Calculated properties

crystal	space group	functional	result
Hg3SeTe2	P3m1	GGA-PBEsol	cell volume V (Z = 1) 196.7 Å³
Ba4Bi7Sb	P2/m	MACE-MPA-0 (machine-learned potential)	cell volume V (12 atoms) 441.2 Å³
TaSiC2	R3m	r²SCAN	cell volume V (hexagonal axes) 147.1 Å³; number of atoms in the cell 12; volume per atom 12.26 Å³
L12 MnPt3	Pm-3m	AM05	cell volume V 57.72 Å³; number of atoms in the cell 4
Ti2Pd2NiCuZn2	P-4m2	r²SCAN	cell volume V (Z = 1) 110.4 Å³; volume per atom 13.80 Å³
RuGaGe	F-43m	OFR2	cell volume V (12 atoms) 198.5 Å³; volume per atom 16.55 Å³
InAsS2	P-6m2	SevenNet-l3i5 (machine-learned potential)	cell volume V 95.46 Å³; number of formula units Z 1; volume per atom 23.86 Å³
TlSnSbSe3	P6_3	r2SCAN+rVV10	cell volume V 368.8 Å³; number of formula units Z 2